crystal  space group  system  functional  mean atomic volume [Å3/atom]
O8 P2 Si1 Sr1  C2/m, no. 12  -  r2SCAN  11.7
cubic perovskite CsYbCl3  Pm-3m  +2.4% uniaxial strain along [110]  r2SCAN  32.0
Al1 As4 Cs4 Nb1  I222, no. 23  -  r2SCAN+rVV10  36.2
In1 Ni2 Pt1  I-4m2, no. 119  -  PBEsol  13.8
Ca1 Cd1 Mg2 Se1 Te3  Cmcm, no. 63  -  HSE06  26.9
H1 Hf1 In1  P-6m2, no. 187  -  r2SCAN  15.8
strontium triarsenide  C2/m, no. 12  -  r2SCAN  26.0
Al3 Ca3 Pt1  C2/m, no. 12  -  r2SCAN  24.8